At the r2SCAN with HSE06 band edges level, a F substitutional on O in barium zirconium borate (R-3) (under the most favorable growth conditions for the defect) shows a formation energy with Fermi level in mid gap of 0.42 eV.

At the r²SCAN level, Pt5TlAs (P4/mmm) shows a resistivity times mean free path along worst axis of 43.5 ×10⁻¹⁶ Ω m².